First-principles data

| crystal | symmetry | theory | result |
|---|---|---|---|
| BiTa7P | Pmmn, orthorhombic | r2SCAN+rVV10 | unit cell volume (72 atoms) 1362 Å³ |
| diamond-cubic Ge | Fd-3m, cubic | LDA | unit cell volume 174.8 Å³; number of atoms in the cell 8 |
| TiSiC2 | P63mc, hexagonal | PBEsol | unit cell volume 92.45 Å³; number of atoms in the cell 8 |
| Bf-TiB | - | PBEsol | unit cell volume (Z = 4) 83.07 Å³ |
| In2Ga2AsBi3 | R3m | PBE | unit cell volume (hexagonal axes, Z = 3) 820.1 Å³ |
| PtPd14Ni | Amm2, orthorhombic | r2SCAN | unit cell volume 474.2 Å³; number of formula units Z 2 |
| Ruddlesden-Popper TiSr2O4 | I4/mmm, tetragonal | PET-OMat-S (machine-learned potential) | unit cell volume (14 atoms) 195.3 Å³; volume per atom 13.95 Å³ |
| RuBa2H6 | Fm-3m, cubic | PBEsol | unit cell volume 502.2 Å³; number of formula units Z 4 |
| CoVAs | P4/nmm, tetragonal | r2SCAN | unit cell volume (Z = 2) 78.12 Å³; volume per atom 13.02 Å³ |
| Zn2Ba3Sb4 | C2/m, monoclinic | r2SCAN+SOC | unit cell volume (Z = 2) 607.4 Å³ |
| BiPtRh3Y4Te3 | R3m, rhombohedral | r2SCAN+rVV10 | unit cell volume (hexagonal axes) 835.6 Å³; number of formula units Z 3 |
| rock salt GeTe | - | r2SCAN+rVV10 | unit cell volume 210.1 Å³; number of formula units Z 4 |
| RuTi3 | Fm-3m, cubic | PBEsol | unit cell volume (Z = 4) 239.7 Å³ |
| AlMgPt6 | Fm-3m, cubic | HSE06 | unit cell volume 473.5 Å³; number of formula units Z 4 |
| TiGeSi | F222, orthorhombic | MACE-MPA-0 (machine-learned potential) | unit cell volume (Z = 8) 361.3 Å³ |
| Pt3Mn3Fe | P1, triclinic | PBEsol | unit cell volume (Z = 1) 92.92 Å³; volume per atom 13.27 Å³ |
| Rh2PrGe2 | I4/mmm, tetragonal | r2SCAN | unit cell volume 182.8 Å³; number of formula units Z 2 |
| MgPb4TeSe4 | I4/m, tetragonal | r2SCAN+rVV10 | unit cell volume (Z = 2) 569.8 Å³; volume per atom 28.49 Å³ |
| HfSiO4 | F-43m, cubic | MACE-MPA-0+D3(BJ) (machine-learned potential) | unit cell volume (24 atoms) 558.2 Å³; volume per atom 23.26 Å³ |
| Hf2PbSrO6 | P4/mmm, tetragonal | PBE | unit cell volume 143.7 Å³; number of atoms in the cell 10; volume per atom 14.37 Å³ |
| Rb2CaSn2S4 | C2/m | r2SCAN+rVV10 | unit cell volume 514.6 Å³; number of formula units Z 2 |
| GaCo3 | I4/mmm, tetragonal | PBEsol | unit cell volume (Z = 2) 87.88 Å³; volume per atom 10.98 Å³ |
| ZnAuAg3 | C2/c, monoclinic | r2SCAN | unit cell volume (20 atoms) 334.1 Å³ |
| BeCd4Te5 | I-4, tetragonal | r2SCAN | unit cell volume (20 atoms) 644.6 Å³ |
| ZrHf3C4 | P4/mmm, tetragonal | PBEsol | unit cell volume 98.78 Å³; number of formula units Z 1; volume per atom 12.35 Å³ |
| Ca2BiTaO6 | P4/mmm | MACE-MPA-0 (machine-learned potential) | unit cell volume 151.8 Å³; number of formula units Z 1 |
| InY2AlN4 | I-4 | revTPSS | unit cell volume 246.4 Å³; number of atoms in the cell 16 |
| MgSi(BO3)F3 | R3 | r2SCAN+rVV10 | unit cell volume (hexagonal axes) 238.9 Å³; number of atoms in the cell 27 |
| CePdHg | P-62m | r2SCAN | unit cell volume (Z = 3) 207.6 Å³ |
| BiAg3Se4 | P-43m, cubic | LDA | unit cell volume (8 atoms) 217.8 Å³; volume per atom 27.22 Å³ |
| InOCl | Pmmn | r2SCAN+rVV10 | unit cell volume 116.0 Å³; number of atoms in the cell 6; volume per atom 19.33 Å³ |
| Co2FeSe4 | C2/m, monoclinic | PBE | unit cell volume (14 atoms) 232.9 Å³ |